| compound | space group | method | result |
|---|---|---|---|
| KHgScTe3 (potassium mercury scandium telluride) | Cmcm | r²SCAN | conventional cell volume 788.6 Å³; number of formula units Z 4; volume per atom 32.86 Å³ |
| Ga3NPAs | Cm | PBEsol | conventional cell volume 426.1 Å³; number of formula units Z 4; volume per atom 17.76 Å³ |
| intermetallic RaAu | Pm-3m | PBEsol | conventional cell volume 64.78 Å³; number of formula units Z 1 |
| RbK2In3Br6 (rubidium potassium indium bromide) | C2/m | r²SCAN+rVV10 | unit-cell volume (Z = 2) 869.5 Å³; volume per atom 36.23 Å³ |
| intermetallic PdBe | P213 | r²SCAN | unit cell volume (Z = 4) 92.08 Å³ |
| CsAu (cesium auride) | Fm-3m | r²SCAN+rVV10 | volume of the unit cell (Z = 4) 362.9 Å³; volume per atom 45.36 Å³ |
| ZrTi2Ga4 | I4/mmm | r²SCAN | unit cell volume 231.6 Å³; number of atoms in the cell 14; volume per atom 16.54 Å³ |
| intermetallic CaAlNi4 | F-43m | PET-OMat-S (machine-learned potential) | unit cell volume 329.0 Å³; number of atoms in the cell 24; volume per atom 13.71 Å³ |
| Y2BrCl5 | Pm | r²SCAN+rVV10 | unit-cell volume 195.4 Å³; number of atoms in the cell 8 |
| TiTa3C2 | Pm | r²SCAN | conventional cell volume (6 atoms) 81.60 Å³ |
| MgHf2O5 (magnesium hafnium oxide) | Cmcm | PBEsol | cell volume V (Z = 4) 418.1 Å³ |
| Hf4PtSe6Te4 | P3m1 | r²SCAN+rVV10 | conventional cell volume 402.4 Å³; number of atoms in the cell 15; volume per atom 26.82 Å³ |
| WPdSi2 (tungsten palladium silicide) | P4/mmm | PBEsol | volume of the unit cell 55.35 Å³; number of atoms in the cell 4; volume per atom 13.84 Å³ |
| SbSe2 | Cm | r²SCAN+rVV10 | unit-cell volume 334.8 Å³; number of atoms in the cell 12 |
| TlGe2SbSe6 | P1 | PBEsol | unit cell volume 276.4 Å³; number of atoms in the cell 10; volume per atom 27.64 Å³ |
| intermetallic Mn9Co4Ga11 | C2/m | r²SCAN | volume of the unit cell (96 atoms) 1327 Å³ |
| Pd8Ag | I4/mmm | EAM (force field) | volume of the unit cell 268.6 Å³; number of formula units Z 2; volume per atom 14.92 Å³ |
| In3PAs2 | P3m1 | PBE | conventional cell volume (6 atoms) 171.3 Å³ |
| Pb6C5Ge | Pmm2 | PET-OMAD-S (machine-learned potential) | volume of the conventional unit cell 240.9 Å³; number of formula units Z 1; volume per atom 20.07 Å³ |
| Zr2Si (dizirconium silicide) | I4/mcm | PET-OMat-S (machine-learned potential) | volume of the conventional unit cell (12 atoms) 233.7 Å³; volume per atom 19.47 Å³ |
| NiPt3Si4 (nickel platinum silicide) | P21/m | PBEsol | unit cell volume 226.4 Å³; number of formula units Z 2; volume per atom 14.15 Å³ |
| ordered CdS0.5Se0.5 | P-4m2 | PET-OMat-S (machine-learned potential) | cell volume (4 atoms) 111.9 Å³; volume per atom 27.97 Å³ |
| Ba7C3N6F8 | C2/m | r²SCAN | unit cell volume (Z = 2) 847.7 Å³; volume per atom 17.66 Å³ |
| Zr2CuH2 (zirconium copper hydride) | I4/mmm | SevenNet-0 (machine-learned potential) | unit cell volume 126.4 Å³; number of formula units Z 2 |
| ThPO4Cl | P21/c | r²SCAN+rVV10 | cell volume 430.9 Å³; number of atoms in the cell 28; volume per atom 15.39 Å³ |
| intermetallic BaSn5 | P6/mmm | HISS | volume of the unit cell (6 atoms) 179.3 Å³ |
| LiSeAsS | Pm | rev-vdW-DF2 | unit-cell volume 83.24 Å³; number of atoms in the cell 4 |
| Cs2NaGaI4 (cesium sodium gallium iodide) | P2/m | PET-OMat-S (machine-learned potential) | volume of the conventional unit cell (Z = 1) 376.3 Å³ |
| NaGeP | R3m | r²SCAN+rVV10 | conventional cell volume (hexagonal axes) 192.3 Å³; number of atoms in the cell 9 |
| SrB4O7 (strontium tetraborate) | Pmn21 | PBE | volume of the conventional unit cell (24 atoms) 206.9 Å³ |
| CdHg2TeSe2 | Cmc21 | r²SCAN+rVV10 | cell volume (24 atoms) 736.8 Å³ |
| HfTiCN | R3m | r²SCAN | volume of the conventional unit cell (hexagonal axes, Z = 3) 131.5 Å³; volume per atom 10.96 Å³ |